Calculated properties

According to r2SCAN+rVV10 shifted to the HSE06 gap, GaTeS3 (P21/c) has a calculated energy difference ΔE (absorption onset minus band gap) of 0.02 eV, an E_onset (direct absorption, α = 10/μm) of 0.69 eV and an ideal solar cell efficiency for a 0.5 μm thick absorber with direct absorption only of 22.3 %.

According to r2SCAN+U+rVV10 shifted to the HSE06 gap, KCu2MoBr8 (P-1) has a calculated energy difference ΔE (absorption onset minus band gap) of 0.05 eV, an E_onset (direct absorption, α = 10/μm) of 1.66 eV, a coefficient of direct absorption for 589 nm light of 5.2 per μm and an ideal solar cell efficiency for a 0.5 μm thick absorber with direct absorption only of 31.6 %.

According to r2SCAN shifted to the HSE06 gap, Ru3Al2Si3 (P-1) has a calculated energy difference ΔE (absorption onset minus band gap) of 0.02 eV, an E_onset (direct absorption, α = 10/μm) of 1.31 eV, a coefficient of direct absorption for 589 nm light of 34 per μm and an ideal solar cell efficiency for a 0.5 μm thick absorber with direct absorption only of 18.3 %.

At the r2SCAN+rVV10 shifted to the HSE06 gap level, SrAu2S2 (I41/amd) shows a calculated energy difference ΔE (absorption onset minus band gap) of 0.04 eV, an E_onset (direct absorption, α = 10/μm) of 2.89 eV, a coefficient of direct absorption for 589 nm light of 0.00 per μm and an ideal solar cell efficiency for a 0.5 μm thick absorber with direct absorption only of 13.1 %.

At the r2SCAN shifted to the HSE06 gap level, KCu4AsS4 (P21) shows a calculated energy difference ΔE (absorption onset minus band gap) of 0.11 eV, an E_onset (direct absorption, α = 10/μm) of 2.76 eV, a coefficient of direct absorption for 589 nm light of 0.00 per μm and an ideal solar cell efficiency for a 0.5 μm thick absorber with direct absorption only of 14.6 %.

According to r2SCAN+rVV10 shifted to the HSE06 gap, Sr2MgBiSb (Cmc21) has a calculated energy difference ΔE (absorption onset minus band gap) of 0.22 eV, an E_onset (direct absorption, α = 10/μm) of 2.15 eV, a coefficient of direct absorption for 589 nm light of 8.2 per μm and an ideal solar cell efficiency for a 0.5 μm thick absorber with direct absorption only of 25.4 %.

According to r2SCAN+rVV10 shifted to the HSE06 gap, Ag2HgSiTe2Se2 (Fmm2) has a calculated energy difference ΔE (absorption onset minus band gap) of 0.32 eV, an E_onset (direct absorption, α = 10/μm) of 1.88 eV, a coefficient of direct absorption for 589 nm light of 14 per μm and an ideal solar cell efficiency for a 0.5 μm thick absorber with direct absorption only of 16.7 %.

According to r2SCAN shifted to the HSE06 gap, Ca3MgPa2N6 (C2/m) has a calculated energy difference ΔE (absorption onset minus band gap) of 0.58 eV, an E_onset (direct absorption, α = 10/μm) of 3.36 eV, a coefficient of direct absorption for 589 nm light of 0.00 per μm and an ideal solar cell efficiency for a 0.5 μm thick absorber with direct absorption only of 6.3 %.